Computed values

crystal	space group	theory	result
Ir₂Pd₂GeSi	P3m1, #156	GGA-PBE	cell volume V 91.11 Å³; number of formula units Z 1
Sn2Pb2Se3S	I4/mmm	PET-OMAD-S (machine-learned potential)	cell volume V 427.8 Å³; number of formula units Z 2
Mg₃La	P6₃/mmc, #194	GGA-PBEsol	cell volume V 212.9 Å³; number of atoms in the cell 8; volume per atom 26.62 Å³
Mn₂FeGa	Cmcm, #63	r²SCAN	cell volume V 211.4 Å³; number of formula units Z 4
TaWSe₄	C2/m, #12	PBE+D3(BJ)	cell volume V (Z = 4) 492.8 Å³; volume per atom 20.53 Å³
Cd₃MgSe₄	Cmmm, #65	GGA-PBEsol	cell volume V 350.8 Å³; number of atoms in the cell 16; volume per atom 21.92 Å³
HfTa3N6	P21/m	r²SCAN	cell volume V 217.4 Å³; number of atoms in the cell 20; volume per atom 10.87 Å³
NiCoMoS4	P-4m2	r²SCAN+rVV10	cell volume V (28 atoms) 432.0 Å³
La₂Pt₄Ge₃P	Pm, #6	r²SCAN	cell volume V (10 atoms) 190.7 Å³
Rb₂PaI₅Cl	I4mm, #107	r²SCAN+rVV10	cell volume V 780.3 Å³; number of atoms in the cell 18
beta-tantalum oxynitride	P2₁/c, #14	optB86b-vdW	cell volume V (Z = 4) 128.6 Å³
cubic lithium sulfide	-	r²SCAN	cell volume V (12 atoms) 184.2 Å³
ruthenium monoboride (RuB)	P6₃/mmc, #194	HSE	cell volume V (Z = 2) 39.62 Å³
Pb3Ge3S2Se2Te2	Cm	SG4	cell volume V (Z = 2) 621.8 Å³
Mo₂S₃Se	P3m1, #156	LDA	cell volume V 104.9 Å³; number of atoms in the cell 6
Sn₅GeSi₁₀	P2, #3	r²SCAN	cell volume V (16 atoms) 390.4 Å³